LaCoAl6 in P4/mmm by BEEF-vdW -> unit cell volume (Z = 1) 149.7 Å³, volume per atom 18.71 Å³